We ran r²SCAN on TlAgO2 [R-3m, no. 166] and found that its states at the Fermi level per eV per atom of its element (Tl 6s) is 0.007, its states at the Fermi level per eV per atom of its element (Tl 6p) is 0.001, its states at the Fermi level per eV per atom of its element (Ag 4d) is 0.23 and its states at the Fermi level per eV per atom of its element (O 2p) is 0.094. We ran r²SCAN on TaMnPt2 [Pmmm] and found that its formation energy is -0.67 eV per atom. We ran r²SCAN on Cr3Si [Pm-3n] and found that its mean on site force constant (Cr) is 227 N/m and its mean on site force constant (Si) is 217 N/m. We ran r2SCAN+rVV10 on a (10-10)-oriented surface of Rb2LiRhBr6 [P-3m1, no. 164] (12.6 Å thick layer) and found that its surface energy is 0.20 J/m². We ran r2SCAN+U on FeTiV4O12 [C2, no. 5] and found that its largest spin moment within a sphere is 3.46 μB. When Nb2SiTe4 [P21/c, no. 14] is calculated with r2SCAN+rVV10, the shear modulus is 28 GPa and the Young's modulus is 68 GPa. When ordered Hf0.25Zr0.75O2 [C222, no. 21] (in the HfTi3O8 lattice) is calculated with LAK, the electron effective mass is 0.53 electron masses. When Rb2UNpSe6 [Fm-3m, no. 225] is calculated with HSE, the calculated least direct gap is 0.70 eV.